| formula | symmetry | system | method | remark | result |
|---|---|---|---|---|---|
| a-Si<sub>0.51</sub>Ca<sub>0.39</sub>B<sub>0.1</sub>O<sub>1.174</sub>N<sub>0.258</sub> | - | - | r2SCAN with HSE06's shift | a learned potential made the glass | theoretical Tauc gap 5.757 eV; refractive index at 633 nm 1.691 |
| Ca1 In6 La5 | #65 | - | DFT-r2SCAN | - | elastic constant (C44) 38.7 GPa; elastic constant (C55) 40.3 GPa; elastic constant (C66) 10.6 GPa |
| Sr4Mg5La | P4/mmm | - | optB88-vdW | doubtful: it includes the strain energy of another functional's geometry | energy of formation -0.09 eV/atom |
| amorphous 59Al<sub>2</sub>O<sub>3</sub>–41La<sub>2</sub>O<sub>3</sub> (mol%) | - | - | r2SCAN+rVV10 | a learned potential made the glass | Cahill-Pohl minimum thermal conductivity at 300 K 0.96 W/(m K); Cahill-Pohl minimum thermal conductivity at high temperature 1.1 W/(m K); longitudinal speed of sound 5.48 km/s; transverse speed of sound 2.88 km/s |
| Bi2 In1 Te4 | #166 | - | r2SCAN+rVV10 | - | electrons per atom (filled shells, Bi 6s) 2.0; band centre from the Fermi level (filled shells, Bi 6s) -11.24 eV; electrons per atom (filled shells, Bi 6p) 2.6; electrons per atom (filled shells, In 5s) 1.4; band centre from the Fermi level (filled shells, In 5s) -4.80 eV; electrons per atom (filled shells, In 5p) 1.6 |
| Ni4N | Pm-3m | -0.8% biaxial strain in the (001) plane | PBEsol+DMFT | - | largest lasting moment of a d shell in the paramagnet 0.787 μB; largest instantaneous moment of a d shell 1.068 μB |
| Ti<sub>2</sub>AlN(0001) [P6<sub>3</sub>/mmc]/Ni<sub>2</sub>Si(100) [Pnma] interface | - | - | r2SCAN+rVV10 | - | work of separation 4.79 J/m²; shortest distance across 2.22 Å; contact potential 0.31 eV |
| Ga1 Pd5 Te1 | #123 | - | DFT-r2SCAN | - | volume 16.8 Å³/atom |
| double perovskite strontium aluminum tantalate | #225 | Bi<sub>Ta</sub> center, 1 in 4 | mBEEF | doubtful: it includes the strain energy of another functional's geometry | substitution energy 8.73 eV |
| CuInO<sub>2</sub>(11-20) [R-3m] grown on MgBe<sub>2</sub>N<sub>2</sub>(10-11) [P-3m1] | - | - | r2SCAN+rVV10 with HSE06 band edges | - | valence offset (film less substrate) -0.193 eV; conduction offset (film less substrate) -3.93 eV |
| Al1 Cu3 Ti2 | #194 | - | DFT-r2SCAN | - | volume 13.9 Å³/atom |
| BaMg5In7 | Imm2 | - | DFT-r2SCAN | - | nearest neighbours (Mg–In) 2.98 Å; nearest neighbours (In–In) 3.03 Å; nearest neighbours (Mg–Mg) 3.06 Å; nearest neighbours (Ba–In) 3.53 Å |
| Au2 K6 O1 Rb2 | #162 | - | DFT-r2SCAN | - | wavelength (dip in reflectance) 420 nm; reflectance (dip in reflectance) 2 % |
| Ce1 Eu1 Ni2 Sn4 | #38 | - | DFT-r2SCAN | - | states at Fermi level with spin-orbit coupling 0.67 per eV per atom |
| Ce1 F5 Rb1 | #15 | - | DFT-r2SCAN | - | volume 16.6 Å³/atom |
| C4H10 | P21/c | at 1 GPa | HSE06+BSE | - | binding energy of the lowest direct exciton 1.783 eV; energy of the lowest bright exciton 7.588 eV; refractive index at 589 nm with excitons 1.650 |